Simulation summary

At the r²SCAN+U+rVV10 level, monoclinic CdCl₆InV (space group C2, monoclinic) shows an E_form of -1.30 eV/atom. At the r²SCAN level, MgPd2Zn3 (space group C2/c) shows a product of resistivity and electron mean free path along the least favourable axis of 16.1 ×10⁻¹⁶ Ω m². According to r²SCAN, Ca2Rh3 (space group Cmce) has a μ_0M_s of 0.028 T and a spin polarisation at the Fermi level of -22 %. According to HISS, orthorhombic Cr₅Ta (space group Cmmm, orthorhombic) (keeping the VCr₅ lattice) has a computed band gap of 0.00 eV. According to B3LYP, B8 BaO (under uniaxial strain of -2.4% in the [11̄00] direction) has a V/N of 21.1 Å^3/atom. At the DD-RSH-CAM level, V_O in orthorhombic Lu₂O₅Zr (space group Cmcm, orthorhombic) (8f site, fractional coordinates 0, 0.05, 0.62) shows a charge-state transition level (2+/+) referenced to the VBM of 4.29 eV, a charge-state transition level (2+/+) under the CBM of 3.07 eV, a charge-state transition level (+/0) referenced to the VBM of 5.34 eV, a charge-state transition level (+/0) under the CBM of 2.02 eV, a charge-state transition level (0/-) referenced to the VBM of 6.60 eV and a charge-state transition level (0/-) under the CBM of 0.76 eV. At the r²SCAN+rVV10 level, monoclinic Br₃ISn₂ (space group C2/m, monoclinic) shows a V/N of 34.8 Å^3/atom. At the rev-vdW-DF2 level, monoclinic Sn₂Te₅ (space group C2/m, monoclinic) shows a ρ_calc of 6.00 g cm⁻³, an energy above the lowest-energy combination of other phases of 84 meV atom⁻¹ and a density of states at the Fermi level of 0.03 per eV per atom. At the r²SCAN level, the K 2p level in cubic BiKO₃ (space group Pn3̄, cubic) (reference: potassium, in space group 229) shows an electron binding energy with the valence band edge Ev taken as zero of 291.01 eV, a BE shift of -3.59 eV, an initial-state contribution to the binding energy shift of -4.90 eV and a BE shift due to core-hole screening of 1.32 eV. At the r²SCAN level, monoclinic Al₂BaO₈Si₂ (space group C2/c, monoclinic) shows an electron DOS mass mde of 0.47 m_e, an effective conduction band density of states (300 K) of 8.2e+18 cm⁻³, a gap to the next-higher conduction band of 1.07 eV, a hole mass of 34 m_e, a density-of-states mass md* for holes of 19 m_e and a Nv at 300 K of 2.2e+21 cm⁻³. According to r²SCAN, neutral Geᵢ in tetragonal Ba₅BiGe₂ (space group I4/mcm, tetragonal) (calculated in a cell of 32 atoms) has an average DOS within approximately ±0.4 eV of the Fermi level of 0.414 states/eV per atom. At the r²SCAN+rVV10 level, YOF(011̄2) on an Al₄C₃(0001) substrate, fit 2 shows an interface separation energy of 0.669 J/m², a shortest interatomic distance across the interface of 1.91 Å and an interface dipole of -0.735 eV. At the r²SCAN shifted to the HSE06 gap level, Li3ScP2 (space group P-3m1) shows a long-wavelength index of refraction of 3.27, a high-frequency dielectric constant of 10.7, a 589 nm refractive index of 4.13, an optical birefringence (λ → ∞) of 0.016, a birefringence value (Δn) at λ = 589 nm of 0.484 and an E_onset (direct absorption, α = 1/μm) of 1.72 eV. According to r²SCAN, Zr8O2N3 (space group C2/m) has a real part of the relative permittivity at 633 nm of 1.5 and an ε2 at 633 nm of 17. According to r²SCAN+rVV10, chalcopyrite-ordered As₂GaIn has an aa component of the lattice thermal conductivity tensor at 300 K (BTE with r2SCAN force constants) of 17.28 W m⁻¹ K⁻¹, a κ_lat,b (300 K, BTE, r2SCAN) of 17.28 W m⁻¹ K⁻¹, a κL along c at 300 K (r2SCAN-BTE) of 15.34 W m⁻¹ K⁻¹, a phonon mean free path at 50% cumulative lattice thermal conductivity at 300 K (BTE, r2SCAN) of 279.7 nm, an average lattice thermal conductivity κL at 300 K without isotope scattering (Boltzmann transport equation, r2SCAN) of 16.70 W m⁻¹ K⁻¹ and a four-phonon (4ph) share of scattering among the phonons responsible for heat transport at 300 K from the Peierls–Boltzmann equation in r2SCAN of 10.0 %. Experiment gives In0.5Ga0.5As (alloy, F-43m) a thermal conductivity of 0.05 W/(cm K), or 5 W/(m K) (polycrystal, lattice part, minimum of the alloy series). At the r²SCAN level, La4MgIn12 (space group Im-3m) shows an interband part of Im ε(ω) at a photon energy of 0.5 eV of 75, an interband part of Im ε(ω) at a photon energy of 0.75 eV of 70, an interband part of Im ε(ω) at a photon energy of 1 eV of 55, an interband part of Im ε(ω) at a photon energy of 1.25 eV of 49, an interband part of Im ε(ω) at a photon energy of 1.5 eV of 35 and an interband part of Im ε(ω) at a photon energy of 2 eV of 19. At the r²SCAN level, monoclinic Au₃CuGe (space group P2₁/m, monoclinic) shows a main component Vzz of the EFG tensor at Cu of 1.32 ×10²¹ V/m², a Cu-site field-gradient asymmetry parameter of 0.41, an unsigned quadrupole coupling constant (QCC) of Cu of 7.02 MHz, a highest-frequency Cu NQR line of 3.61 MHz, a main component Vzz of the EFG tensor at Ge of 3.20 ×10²¹ V/m² and a Ge-site field-gradient asymmetry parameter of 0.66. According to Stillinger-Weber (force field), rhombohedral Hg₄S₂SeTe (space group R3m, rhombohedral) has a bulk modulus of 55 GPa. According to r²SCAN, WNi₄/GaP(100) has a specific interface energy γi of 0.37 J/m². According to r²SCAN, triclinic Al₄O₉Sr₃ (space group P1̄, triclinic) has a low-frequency dielectric constant of 8.3. According to r²SCAN, trigonal GaGeY (space group P3m1, trigonal) has a mean Bader effective charge QB of Y of 1.61 e, a mean Bader effective charge QB of Ga of -0.50 e and a mean Bader effective charge QB of Ge of -1.12 e. At the r²SCAN level, trigonal F₆GaSiTl (space group P3m1, trigonal) shows a V/N of 15.4 Å^3/atom. At the r²SCAN level, neutral V_Mg in orthorhombic Hf₂MgO₅ (space group Cmcm, orthorhombic) (Mg-rich chemical potentials) shows a formation energy of 9.36 eV. At the r²SCAN+rVV10 level, tetragonal AgAl₂CuTe₄ (space group I4̄, tetragonal) (T = 600 K) shows a κL,a of 1.8 W m⁻¹ K⁻¹, a κ_lat (b axis) of 1.8 W m⁻¹ K⁻¹ and a κL,c of 1.5 W m⁻¹ K⁻¹.